Simulation summary

Formula	Space group	Method	Result
rhombohedral BiCa2SbO6	R3, no. 146	r²SCAN	maximum Pockels coefficient r_max 6.53 pm/V; maximum electro-optic figure of merit n³r 61.0 pm/V; maximum electro-optic figure of merit n³r/ε (ε along the field) 2.93 pm/V
orthorhombic MgSiAsP	I2_12_12_1, no. 24	r²SCAN	maximum Pockels coefficient r_max 2.91 pm/V; maximum electro-optic figure of merit n³r 68.1 pm/V; maximum electro-optic figure of merit n³r/ε (ε along the field) 6.51 pm/V
tetragonal Sr3BaSb2O	I4mm, no. 107	r²SCAN and r²SCAN+rVV10	maximum Pockels coefficient r_max 3.29 pm/V; maximum electro-optic figure of merit n³r 61.0 pm/V; maximum electro-optic figure of merit n³r/ε (ε along the field) 3.74 pm/V
Ba2MgSi2O7	P-421m	r²SCAN	maximum Pockels coefficient r_max 0.37 pm/V; maximum electro-optic figure of merit n³r 1.76 pm/V; maximum electro-optic figure of merit n³r/ε (ε along the field) 0.22 pm/V
monoclinic AlAgP2S6	C2, no. 5	r²SCAN and r²SCAN+rVV10	maximum Pockels coefficient r_max 1.74 pm/V; maximum electro-optic figure of merit n³r 32.1 pm/V; maximum electro-optic figure of merit n³r/ε (ε along the field) 2.69 pm/V
rhombohedral Al4InCuS8	R3m, no. 160	r²SCAN	maximum Pockels coefficient r_max 0.87 pm/V; maximum electro-optic figure of merit n³r 13.8 pm/V; maximum electro-optic figure of merit n³r/ε (ε along the field) 1.21 pm/V
Sr2ZnSbP	Cmc21	r²SCAN and r²SCAN+rVV10	maximum Pockels coefficient r_max 1.26 pm/V; maximum electro-optic figure of merit n³r 34.7 pm/V; maximum electro-optic figure of merit n³r/ε (ε along the field) 2.16 pm/V
monoclinic MnP4	Cc, no. 9	r²SCAN	maximum Pockels coefficient r_max 2.05 pm/V; maximum electro-optic figure of merit n³r 152 pm/V; maximum electro-optic figure of merit n³r/ε (ε along the field) 6.52 pm/V
Pb2ZrTiO6	P4mm	r²SCAN	maximum Pockels coefficient r_max 28.9 pm/V; maximum electro-optic figure of merit n³r 396 pm/V; maximum electro-optic figure of merit n³r/ε (ε along the field) 6.07 pm/V
Ba2Si3O8	P21	r²SCAN	maximum Pockels coefficient r_max 0.24 pm/V; maximum electro-optic figure of merit n³r 1.07 pm/V; maximum electro-optic figure of merit n³r/ε (ε along the field) 0.14 pm/V
triclinic SnAu2BaSe3S	P1, no. 1	r²SCAN and r²SCAN+rVV10	maximum Pockels coefficient r_max 6.39 pm/V; maximum electro-optic figure of merit n³r 123 pm/V; maximum electro-optic figure of merit n³r/ε (ε along the field) 8.27 pm/V
MgGaAlTe3Se	P1	r²SCAN and r²SCAN+rVV10	maximum Pockels coefficient r_max 5.97 pm/V; maximum electro-optic figure of merit n³r 108 pm/V; maximum electro-optic figure of merit n³r/ε (ε along the field) 11.5 pm/V
trigonal BiTeI	P3m1, no. 156	r²SCAN and r²SCAN+rVV10	maximum Pockels coefficient r_max 12.4 pm/V; maximum electro-optic figure of merit n³r 415 pm/V; maximum electro-optic figure of merit n³r/ε (ε along the field) 15.9 pm/V
hexagonal BaP	P-62m, no. 189	r²SCAN and r²SCAN+rVV10	maximum Pockels coefficient r_max 0.27 pm/V; maximum electro-optic figure of merit n³r 4.43 pm/V; maximum electro-optic figure of merit n³r/ε (ε along the field) 0.40 pm/V
Sm3CuSiS7	P63	r²SCAN	maximum Pockels coefficient r_max 1.24 pm/V; maximum electro-optic figure of merit n³r 21.1 pm/V; maximum electro-optic figure of merit n³r/ε (ε along the field) 1.32 pm/V
cubic ordered Mg0.75Zn0.25S	P-43m, no. 215	r²SCAN	maximum Pockels coefficient r_max 0.24 pm/V; maximum electro-optic figure of merit n³r 2.04 pm/V; maximum electro-optic figure of merit n³r/ε (ε along the field) 0.30 pm/V; RI 2.032
trigonal CuMgLaP2	P3m1, no. 156	r²SCAN	maximum Pockels coefficient r_max 1.85 pm/V; maximum electro-optic figure of merit n³r 77.0 pm/V; maximum electro-optic figure of merit n³r/ε (ε along the field) 3.83 pm/V